Ni$_4$PtRh$_4$ (I4/mmm, #139)
functional: r2SCAN meta-GGA
unit cell volume: 230.4 Å³
number of atoms in the cell: 18